Calculations on NaMnFe2(PO4)3 in C2/c with r²SCAN+U yield a m_h* along [101̄] of 28 mₑ.
With r2SCAN meta-GGA, we obtain for AgSbS₂ in Fdd2 a hole eff. mass (b direction) of 0.18 mₑ, a hole effective mass along a of 0.29 mₑ and a c-axis hole effective mass of 0.31 mₑ.
Calculations on C₁₅H₁₆O₄ in P2₁ with r²SCAN+rVV10 yield a hole effective mass along a of 0.99 mₑ and a hole eff. mass (b direction) of 43 mₑ.
Calculations on Y₂UPu₃N₆ in C2/m with r2SCAN meta-GGA yield a hole eff. mass (b direction) of 7.5 mₑ and a hole effective mass along a of 8.0 mₑ.
Calculations on TlCuFeSe2 in I-4m2 with r2SCAN meta-GGA yield a basal-plane hole effective mass of 1.3 mₑ and a c-axis hole effective mass of 4.0 mₑ.
With r2SCAN meta-GGA, we obtain for Ag₃AsSe₃ in C2/c a hole eff. mass (b direction) of 0.63 mₑ, a m* of holes at 8° from the normal to (100) of 1.1 mₑ and a m* of holes at 8° from the c-axis of 3.4 mₑ.
Calculations on EuInGe₂O₇ in C2 with r2SCAN meta-GGA yield a hole eff. mass (b direction) of 4.3 mₑ, a m* of holes at 3° from the normal to (100) of 6.9 mₑ and a m* of holes at 3° from the c-axis of 18 mₑ.
With r²SCAN+rVV10, we obtain for (NH₄)₄P₄S₈·2H₂O in Pbam a c-axis hole effective mass of 1.7 mₑ, a hole eff. mass (b direction) of 3.5 mₑ and a hole effective mass along a of 10 mₑ.